Compound, Symmetry, measured, Method, Heat capacity at constant pressure at 300 K by r2SCAN [J/(mol K)]
GaAl7O12, R-3, -, "r2SCAN, quasi-harmonic to first order, at constant pressure, with the electrons' part, if any", 328
Sc9Al3O2, P-3m1, -, "r2SCAN, quasi-harmonic to first order, at constant pressure, with the electrons' part, if any", 325
antiperovskite Y3TlC, Pm-3m, -, "r2SCAN, quasi-harmonic to first order, at constant pressure, with the electrons' part, if any", 115.5
Sc4TiS8, R-3m, -, "r2SCAN, quasi-harmonic to first order, at constant pressure, with the electrons' part, if any", 302
HfGeO4 (hafnium germanate), I41/amd, -, "r2SCAN, quasi-harmonic to first order, at constant pressure, with the electrons' part, if any", 109.2
TbNi6Ge4, R-3m, -, "r2SCAN, quasi-harmonic to first order, at constant pressure, with the electrons' part, if any", 278
Y4TlS2, Cmcm, -, "r2SCAN, quasi-harmonic to first order, at constant pressure, with the electrons' part, if any", 169.4
Fe3Co4Al, Im-3m, -, "r2SCAN, quasi-harmonic to first order, at constant pressure, with the electrons' part, if any", 180.8
Cu2CdSnTe2S2, C2, -, "r2SCAN+rVV10, quasi-harmonic to first order, at constant pressure, with the electrons' part, if any", 190.4
bcc elemental iron (Fe), Im-3m, "heat capacity 25 J/(mol K) (α, bcc, 298 K)", "r2SCAN, quasi-harmonic to first order, at constant pressure, with the electrons' part, if any", 23.8
Sc4Sb3Te, Pm-3m, -, "r2SCAN+rVV10, quasi-harmonic to first order, at constant pressure, with the electrons' part, if any", 194.4
BaZnSbF, P4/nmm, -, "r2SCAN+rVV10, quasi-harmonic to first order, at constant pressure, with the electrons' part, if any", 97.6
Mg2ScCr3S8, R-3m, -, "r2SCAN+rVV10, quasi-harmonic to first order, at constant pressure, with the electrons' part, if any", 308
NiSeS, Imma, -, "r2SCAN+rVV10, quasi-harmonic to first order, at constant pressure, with the electrons' part, if any", 68.4
SrRh6B4, P6/mmm, -, "r2SCAN, quasi-harmonic to first order, at constant pressure, with the electrons' part, if any", 236
Ruddlesden-Popper Ba2SnO4, I4/mmm, -, "r2SCAN, quasi-harmonic to first order, at constant pressure, with the electrons' part, if any", 151.2